1. trigonal MgCdHgSe3 (magnesium cadmium mercury selenide) (No. 156): PET-OMAD-S (machine-learned potential) conventional cell volume (6 atoms) 166.1 Å³, volume per atom 27.69 Å³
2. monoclinic GaAl2Te3 (gallium aluminum telluride) (No. 12): r2SCAN meta-GGA unit cell volume (Z = 4) 788.6 Å³
3. orthorhombic F2 La1 N2 Ta1 (No. 36): DFT (PBE) unit cell volume (Z = 4) 359.6 Å³, volume per atom 14.98 Å³
4. SnGeBi2Sb2Te8 (Cm): PBE+D3(BJ) volume of the unit cell 889.3 Å³, number of atoms in the cell 28
5. LiLuPt2 (Fm-3m): DFT (PBE) cell volume V 278.4 Å³, number of formula units Z 4, volume per atom 17.40 Å³
6. monoclinic NbAl intermetallic (No. 11): r2SCAN meta-GGA cell volume V (4 atoms) 66.88 Å³
7. trigonal CaCuGaP2 (calcium copper gallium phosphide) (No. 156): r2SCAN+rVV10 unit cell volume (5 atoms) 92.90 Å³
8. orthorhombic ZrTaNb6 intermetallic (No. 38): r2SCAN meta-GGA unit cell volume 297.0 Å³, number of formula units Z 2
9. cubic BeNi intermetallic (No. 221): DFT (PBE) cell volume V (Z = 1) 17.83 Å³
10. antiperovskite Sc3InC (No. 221): DFT (PBEsol) cell volume 91.48 Å³, number of formula units Z 1
11. cubic TiCoRuZn intermetallic (No. 216): r2SCAN meta-GGA cell volume (Z = 4) 210.2 Å³
12. ZnIn2Se4 (I-4): r2SCAN meta-GGA cell volume (14 atoms) 384.7 Å³
13. monoclinic HfZr4TiN6 (hafnium zirconium titanium nitride) (No. 6): MACE-MPA-0 (machine-learned potential) unit cell volume 140.7 Å³, number of formula units Z 1
14. perovskite potassium nickel trifluoride: B3LYP unit cell volume 66.75 Å³, number of atoms in the cell 5, volume per atom 13.35 Å³
15. trigonal Al3Pt2 intermetallic (No. 164): r2SCAN meta-GGA cell volume 79.72 Å³, number of formula units Z 1, volume per atom 15.94 Å³
16. tetragonal Ba2AuVO6 (barium gold vanadium oxide) (No. 139): PBE+U conventional cell volume 278.0 Å³, number of atoms in the cell 20